Formula	Symmetry	System	Method	Result
Pb$_{2}$NiF$_{6}$	P$\bar{3}$	-	r2SCAN+rVV10	minimum optical phonon frequency ω$_{min}$ at the Γ point (imaginary modes negative) 45.39 cm^-1
Y3Ni4As4	Immm	-	PET-OMat-S (machine-learned potential)	minimum optical phonon frequency ω$_{min}$ at the Γ point (imaginary modes negative) 48.12 cm^-1
BaTcN$_{3}$	Cmcm	-	SevenNet-l3i5 (machine-learned potential)	minimum optical phonon frequency ω$_{min}$ at the Γ point (imaginary modes negative) -71.19 cm^-1
Mg$_{4}$SeTe$_{3}$	I$\bar{4}$2m	+1.6% biaxial strain in the (001) plane	DFT-PBEsol	minimum optical phonon frequency ω$_{min}$ at the Γ point (imaginary modes negative) 57.12 cm^-1; mean electronic dielectric constant ε$_{∞}$ 5.449; long-wavelength refractive index n$_{∞}$ averaged over polarisation directions 2.334; linear birefringence (e-ray index minus o-ray index) -0.006
Nb$_{2}$GaAl$_{3}$	R$\bar{3}$m	at 9 GPa	DFT-PBEsol	minimum optical phonon frequency ω$_{min}$ at the Γ point (imaginary modes negative) 105.9 cm^-1
SrLaLiSSe$_{2}$	Cmcm	-	DFT-r2SCAN	minimum optical phonon frequency ω$_{min}$ at the Γ point (imaginary modes negative) 51.00 cm^-1
MgTa$_{3}$B$_{8}$	P6/mmm	-	DFT-HSE06	minimum optical phonon frequency ω$_{min}$ at the Γ point (imaginary modes negative) 88.77 cm^-1
Ti2AlN	P63/mmc	+1% biaxial strain in the (0001) plane, other dimensions held	DFT-HSE06	minimum optical phonon frequency ω$_{min}$ at the Γ point (imaginary modes negative) 108.5 cm^-1
magnesium bromide	R$\bar{3}$m	-	optPBE-vdW	minimum optical phonon frequency ω$_{min}$ at the Γ point (imaginary modes negative) 89.14 cm^-1
Cs2SrRuO6	Fm-3m	-	DFT (LDA)	minimum optical phonon frequency ω$_{min}$ at the Γ point (imaginary modes negative) 86.10 cm^-1
Hg2Ga2S3Se	Cm	on the lattice of In2Ga2S3Se	rVV10	minimum optical phonon frequency ω$_{min}$ at the Γ point (imaginary modes negative) 25.82 cm^-1
HfAuAl	F$\bar{4}$3m	-	PET-OMAD-S (machine-learned potential)	minimum optical phonon frequency ω$_{min}$ at the Γ point (imaginary modes negative) 162.2 cm^-1